DFT results

MACE-MPA-0 (machine-learned potential) gives trigonal Y2ZrP3 (space group #164) a unit cell volume of 126.5 Å³ and a number of formula units Z of 1.
DFT (r2SCAN) gives triclinic CsLa8AlTi3Ta8O40 (space group #2) a unit-cell volume (61 atoms) of 977.2 Å³ and a volume per atom of 16.02 Å³.
hybrid DFT (HSE06) predicts that Nb3V3IrAu (space group R3) has a conventional cell volume (hexagonal axes, Z = 3) of 371.2 Å³ and a volume per atom of 15.47 Å³.
DFT-PBEsol predicts that cubic K2SbNbO6 (space group #225) has a unit cell volume of 500.3 Å³ and a number of atoms in the cell of 40.
rev-vdW-DF2 gives triclinic NbSe2IBr (space group #2) a unit cell volume of 284.8 Å³, a number of formula units Z of 2 and a volume per atom of 28.48 Å³.
DFT (r2SCAN) predicts that monoclinic Ba2Ca2SiGeS8 (space group #6) has a cell volume V of 354.7 Å³ and a number of formula units Z of 1.
r2SCAN+U gives monoclinic K2PuBr2Cl4 (space group #12) a unit cell volume (18 atoms) of 590.6 Å³.
DFT (r2SCAN) predicts that orthorhombic Al3B2 (space group #65) has a unit-cell volume (Z = 2) of 111.7 Å³ and a volume per atom of 11.17 Å³.
DFT (r2SCAN) gives tetragonal La5Ru2Pd (space group #140) a volume of the unit cell of 863.4 Å³ and a number of atoms in the cell of 32.
DFT-PBE gives monoclinic Mg2Sn2HfO8 (space group #12) a unit-cell volume of 337.3 Å³ and a number of atoms in the cell of 26.
DFT (LDA) predicts that rhombohedral CaAgSeCl (space group #166) has a unit cell volume (hexagonal axes) of 543.2 Å³ and a number of atoms in the cell of 24.
DFT-PBE predicts that cubic Au2Na (space group #227) has a unit cell volume (Z = 8) of 499.8 Å³.
DFT-PBEsol predicts that rock-salt NbC has a cell volume of 88.01 Å³ and a number of formula units Z of 4.
SCAN predicts that hexagonal Ga2Sb (space group #194) has a cell volume V (Z = 2) of 129.6 Å³.
PET-OMat-S (machine-learned potential) predicts that orthorhombic ZrTiH2 (space group #25) has a cell volume (12 atoms) of 139.3 Å³ and a volume per atom of 11.60 Å³.
rev-vdW-DF2 predicts that 1T-PtS2 has a unit-cell volume (Z = 1) of 55.87 Å³.
vdW-DF-C09 predicts that trigonal SnBr2 (space group #164) has a unit-cell volume of 98.01 Å³ and a number of atoms in the cell of 3.
RPBE predicts that CsCl-type RuSi has a volume of the conventional unit cell (2 atoms) of 25.64 Å³ and a volume per atom of 12.82 Å³.
DFT-PBEsol predicts that hexagonal Mo4BP3 (space group #194) has a conventional cell volume of 215.0 Å³ and a number of atoms in the cell of 16.
r2SCAN+U+rVV10 predicts that cubic CsMnF3 (space group #221) has a volume of the conventional unit cell of 79.95 Å³ and a number of atoms in the cell of 5.
DFT (r2SCAN) predicts that LaZnAs2 (space group P4/nmm) has a unit cell volume of 178.3 Å³ and a number of formula units Z of 2.
DFT-PBEsol predicts that hexagonal Co3Ag (space group #187) has a unit cell volume of 48.55 Å³ and a number of atoms in the cell of 4.
DFT (r2SCAN) predicts that orthorhombic Ni3VTe2S2 (space group #35) has a unit-cell volume of 325.1 Å³ and a number of atoms in the cell of 16.
DFT (r2SCAN) predicts that Li3PH(BH4) (space group Cm) has a unit-cell volume (Z = 2) of 211.0 Å³ and a volume per atom of 10.55 Å³.
hybrid DFT (HSE06) predicts that tetragonal YPd5Te (space group #123) has a cell volume V (Z = 1) of 127.6 Å³ and a volume per atom of 18.23 Å³.
PET-OMat-S (machine-learned potential) gives tetragonal TiPt4Al3 (space group #123) a conventional cell volume (8 atoms) of 120.9 Å³.
r2SCAN+rVV10 gives tetragonal CaMgB4C4 (space group #125) a cell volume V (20 atoms) of 195.0 Å³ and a volume per atom of 9.750 Å³.
PET-MAD-S 1.6 (machine-learned potential) gives In (space group R-3m) a unit cell volume (hexagonal axes, 36 atoms) of 1156 Å³.
DFT-PBEsol gives cubic HfMoMn4 (space group #216) a cell volume V (Z = 4) of 305.3 Å³.
DFT-PBE gives Pt2NiTe3 (space group C2/m) a volume of the unit cell (24 atoms) of 557.9 Å³.
DFT (r2SCAN) gives tetragonal Ba4Mg (space group #139) a unit cell volume (10 atoms) of 572.9 Å³.
PBEsol+D3(BJ)-ATM gives cubic YNbO4 (space group #216) a volume of the conventional unit cell of 757.9 Å³, a number of formula units Z of 4 and a volume per atom of 31.58 Å³.